With r2SCAN meta-GGA, we obtain for GaPO4 [P2_1, no. 4] a C11 of 46.0 GPa, a C12 of -4.9 GPa, a C13 of 13.4 GPa, a C22 of 56.0 GPa, a C23 of 18.7 GPa and a C33 of 59.4 GPa. Calculations on Sb_Te in In2Te3 [I4_1md, no. 109] (8b (0 0.24 0.23), allowed μ_i giving the lowest defect E_form) with r²SCAN+rVV10 with HSE06 band edges yield an E_f(q = +1, E_F = E_VBM) of 1.20 eV, an E_f(q = 0, E_F = E_VBM) of 1.57 eV and an E_f(q = -1, E_F = E_VBM) of 2.15 eV. Calculations on SrMg2Ga [Cmcm] with r2SCAN meta-GGA yield a density of states at the Fermi level of 0.48 per eV per atom. Calculations on Fe3Rh3Si2 [R3m, no. 160] with r2SCAN meta-GGA yield a Fe 3d partial density of states at the Fermi level per eV per Fe atom of 0.65, a Rh 4d partial density of states at the Fermi level per eV per Rh atom of 0.45 and a Si 3p partial density of states at the Fermi level per eV per Si atom of 0.21. Calculations on MnFe2Ge2 [Pmma, no. 51] with r2SCAN meta-GGA yield a mean atomic volume of 14 Å³ per atom. Calculations on H_i in SrSi7N10 [Pc, no. 7] with HSE06 hybrid DFT yield a (+/-) thermodynamic transition level above the valence band edge of 3.12 eV and a (+/-) thermodynamic transition level below the conduction band edge of 2.20 eV. Calculations on Zn3InGaO6 [R3m, no. 160] with r2SCAN meta-GGA yield a bulk elastic modulus of 167 GPa. With r2SCAN meta-GGA, we obtain for Fe6CoRh [P4/mmm, no. 123] a σ_abs/V for a small spherical nanoparticle in water at λ = 400–700 nm of 14 μm²/μm³ and a σ_abs/V for a small spherical nanoparticle in water at λ = 700–1350 nm of 4.9 μm²/μm³. Calculations on Mg6Zn3Ga [P6_3mc, no. 186] with r2SCAN meta-GGA yield a bulk elastic modulus of 53 GPa. Calculations on ScV3O4Br4 [Fmm2, no. 42] with r²SCAN+D3(BJ) yield a ρ of 4.353 g/cc, a mean nearest-neighbor separation of 2.157 angstrom, a unit cell dimension a of 6.896 angstrom, a b lattice parameter of 7.593 angstrom, a c-axis lattice parameter of 16.94 angstrom and an average distance between Sc and its 4 nearest neighbours of 2.086 angstrom. With r²SCAN+rVV10, we obtain for TaWS4 [Amm2] a σ_abs/V for a small spherical nanoparticle in water at λ = 400–700 nm of 2.9 μm²/μm³ and a σ_abs/V for a small spherical nanoparticle in water at λ = 700–1350 nm of 5.8 μm²/μm³. With DFT (PBEsol), we obtain for Ca2MgO3 [Immm, no. 71] (remark: doubtful: two programs disagree under PBEsol) a low-frequency dielectric constant of 44. With r²SCAN+rVV10, we obtain for CuIn3Se5 [P1, no. 1] a bulk elastic modulus of 38 GPa. Calculations on YbGaAl [P6_3/mmc, no. 194] with r2SCAN meta-GGA yield a σ_abs/V for a small spherical nanoparticle in water at λ = 400–700 nm of 16 μm²/μm³ and a σ_abs/V for a small spherical nanoparticle in water at λ = 700–1350 nm of 7.1 μm²/μm³. Calculations on AgCu2Br6 [C2/c, no. 15] with r²SCAN+U+rVV10 yield a plasma frequency of 0.95 eV, a √⟨v_F²⟩ of 1.37 ×10⁵ m/s, a resistivity–mean free path product (ρλ) of 81.6 ×10⁻¹⁶ Ω m², a smallest intraband plasma frequency of 0.60 eV, a maximum plasma energy ħω_p of 1.32 eV and a resistivity scaling figure of merit ρλ for the best axis of 47.1 ×10⁻¹⁶ Ω m². With r²SCAN with HSE06 band edges, we obtain for Ho_Pr in NaPr(SeO4)2 [P-1, no. 2] (μ_i fixed by the host's decomposition phases) an E_form (E_F at midgap) of 0.48 eV. With r²SCAN+SOC, we obtain for Tl_In (11-fold site) in SrAg6In4 [P3, no. 143] (1 out of 12) a density of states within about 0.4 eV of the Fermi energy of 0.373 states/eV per atom. Calculations on CdSnS [Cmcm] (at 1 GPa) with optB88-vdW yield a density of states within about 0.2 eV of the Fermi energy of 0.247 states/eV per atom. Calculations on Zn0.66Hf0.17Sn0.17O1.34 glass with r²SCAN+rVV10 (remark: a learned potential made the glass; this method failed its lab check; its conductivities tend to be low) yield a κ_AF at 600 K of 0.924 W/(m K). With r2SCAN meta-GGA, we obtain for Ag3TaS4 [P-43m, no. 215] a mean atomic volume of 28 Å³ per atom. With r²SCAN+rVV10, we obtain for a Ho(10-10) (P6_3/mmc)/LiF(100) (Fm-3m) junction a closest atomic contact across the interface of 2.33 angstrom and an interfacial dipole energy of 1.99 eV. With r2SCAN meta-GGA, we obtain for La3PdGa3Ge2 [P-62m] (remark: metallic, and in good metals electrons carry most of the heat) a bulk/shear modulus ratio of 2.38, a longitudinal elastic wave velocity (v_l) of 4.01 km s⁻¹, a transverse elastic wave velocity v_t of 2.08 km s⁻¹, an average acoustic velocity of 2.33 km s⁻¹, a Debye temperature of 245 K and a minimum lattice thermal conductivity κ_min of 0.57 W/(m K). Calculations on Li2SO4·H2O [P2_1, no. 4] with r2SCAN meta-GGA yield a Froehlich coupling parameter of the electron polaron of 3.11, a conduction-band polaron binding energy of 221 meV, an electron-polaron mass m_pol of 1.2 mₑ, an α_h of 16.7 and an average longitudinal optical (LO) phonon energy of 68 meV. Calculations on Pt3RhSe8 [R-3m, no. 166] with r²SCAN+rVV10 yield a NN Rh–Se separation of 2.48 angstrom and a NN Pt–Se separation of 2.50 angstrom. Calculations on M-YTaO4 [C2/c, no. 15] with r2SCAN meta-GGA yield a κ_L along a at room temperature (BTE, r2SCAN) of 6.45 W/(m K), a BTE-calculated b-direction phonon thermal conductivity κ_ph at room temperature in r2SCAN of 4.37 W/(m K), a κ_L,c(300 K) from DFT (r2SCAN) + phonon BTE of 6.35 W/(m K), a phonon mean free path at 50% cumulative lattice thermal conductivity at room temperature (BTE, r2SCAN) of 22.2 nm, a Tr(κ_L)/3 of the isotopically pure material at room temperature (BTE, r2SCAN functional) of 5.64 W/(m K) and a r2SCAN BTE 4ph share of heat-carrying phonon scattering at room temperature of 5.1 %. Calculations on Ga3AlBP5 [R3m] with DFT (PBEsol) yield a heat of formation of -0.3 eV/atom. Calculations on Ba2SnTe2S2 [P2_1/m, no. 11] with r²SCAN+rVV10 yield an n-type DOS effective mass of 0.55 mₑ, an electron effective density of states (Nc) at room temperature of 1e+19 cm^-3, a ΔE to next CB of 0.38 eV, an effective mass of a hole (m*_h) of 0.61 mₑ, a m*_DOS,h of 0.73 mₑ and an effective valence band density of states (300 K) of 1.6e+19 cm^-3. Calculations on Sn on In's site in YInF6 [Fm-3m] (in the growth that favours it most) with r²SCAN with HSE06 band edges yield an E_form (E_F at midgap) of -0.87 eV. With r²SCAN, against HSE06's band edges, we obtain for Ag_i in inverse spinel MgAl2O4 [P4_122, no. 91] a donor ionization energy of 0.81 eV, an acceptor level position above E_v of 6.25 eV and a deepest defect level measured from the nearest band edge of 1.80 eV. With DFT (PBEsol), we obtain for the (110) facet of FeRhAl2 [P4/mmm, no. 123] (film thickness 4.1 Å) a magnetic moment per atom of 0.5 Bohr magnetons per atom. Calculations on Pt12In3Bi [P4/mmm, no. 123] with r2SCAN meta-GGA yield an ε_2 at 0.5 eV excluding the intraband (Drude) term of 27, an ε_2 at 0.75 eV excluding the intraband (Drude) term of 26, an ε_2 at 1 eV excluding the intraband (Drude) term of 36, an ε_2 at 1.25 eV excluding the intraband (Drude) term of 42, an ε_2 at 1.5 eV excluding the intraband (Drude) term of 49 and an ε_2 at 2 eV excluding the intraband (Drude) term of 35. Calculations on Sc2MgRh4In [R-3m, no. 166] with r2SCAN meta-GGA yield an unsigned quadrupole coupling constant (QCC) of Mg of 0.211 MHz, a highest nuclear quadrupole resonance frequency of magnesium of 0.063 MHz, a V_zz at the In nucleus of 0.61 ×10²¹ V/m², an electric field gradient asymmetry η at the indium nucleus of 0.00, an unsigned quadrupole coupling constant (QCC) of In of 11.3 MHz and a highest nuclear quadrupole resonance frequency of indium of 1.89 MHz.